Simulation summary

According to r2SCAN+D4, orthorhombic CsGdZnTe₃ (cesium gadolinium zinc telluride) (Cmcm) has a Gd spin moment of 7.02 μ_B.